C12H20N10O6Zn (P-1)
functional: r2SCAN+rVV10
bulk modulus: 24 GPa

SrY2Si3O10 (P-1)
functional: r²SCAN
hull distance: 0.0 meV per atom
energy of cohesion: 6.72 eV atom⁻¹
theoretical density: 4.11 g/cc

C20H24CuN2O4 (P-1)
functional: r2SCAN+rVV10 shifted to the HSE06 gap
optical absorption edge at 1 μm⁻¹ (direct transitions only): 4.37 eV
theoretical energy difference ΔE (absorption onset minus band gap): 0.59 eV
optical absorption edge at 10 μm⁻¹ (direct transitions only): 4.57 eV
direct absorption coefficient at 589 nm: 0.00 per μm
limiting efficiency of a 0.5-micrometre-thick solar cell based on the direct absorption spectrum: 0.0 %

amorphous Si85Ba15 oxynitride with 52% N
functional: r2SCAN+rVV10
remark: a learned potential made the glass
density (d): 3.183 g/cc
Young's modulus: 110 GPa
average cation coordination: 4.54
avg. bond length: 2.010 Å
ΔE_f: -1.98 eV atom⁻¹

glassy Ge0.43Se0.4S0.17
functional: r2SCAN+rVV10
remark: a learned potential made the glass
mass per unit volume: 4.22 g/cc

W2Ir5Pd (Amm2)
functional: r²SCAN
V/N: 14.5 Å^3/atom

LiTa3O8 (P21/c), neutral Li vacancy, Li-rich
functional: r²SCAN
unrelaxed defect formation energy: 6.40 eV
change in net magnetic moment: 1 μ_B

SnNbO4 (Cm)
functional: r²SCAN
ε(0): 45.0

HfMoN2 (P312), In-for-Mo substitution (site 3 of 3), 1 in 9
functional: r²SCAN
energy of substitution: 2.86 eV

InSbS3 (Cmc2_1), -1.2% uniaxial strain along [010]
functional: HSE06+D3(BJ)
theoretical bandgap energy: 0.99 eV

Y4Sb3 (I-43d)
functional: r2SCAN+rVV10
Y-projected spin moment magnitude from a calculation with spin-orbit coupling: 0.29 μ_B
net spin moment μ_S from a spin-orbit calculation: 2.52 μB per formula unit

magnesite (MgCO3) (R-3c), +1.5% biaxial strain in the (0001) plane, other dimensions held
functional: PBEsol
mean nearest-neighbor separation: 1.462 Å
minimum distance from O to its nearest neighbors: 1.296 Å
d_max from O to its first coordination shell: 1.296 Å

skutterudite LaFe3CoSb12 (R-3)
functional: r²SCAN
theoretical density: 7.99 g/cc
decomposition energy ΔE_d (compound minus competing phases): 35 meV per atom
energy of cohesion: 3.31 eV atom⁻¹

CrV2CN2 (Fmmm)
functional: r²SCAN
total magnetic moment per atom: 0.00 μB per atom

Y5Ga2As (I4/mcm)
functional: r²SCAN
ρ × λ (worst axis): 34.9 ×10⁻¹⁶ Ω m²
degree of transport spin polarisation: -3 %

Cs10CaSn12 (I-43m)
functional: r²SCAN
hull distance: 12 meV per atom
energy of cohesion: 2.51 eV atom⁻¹
theoretical density: 4.44 g/cc
heat of formation with spin-orbit effects included: -0.425 eV atom⁻¹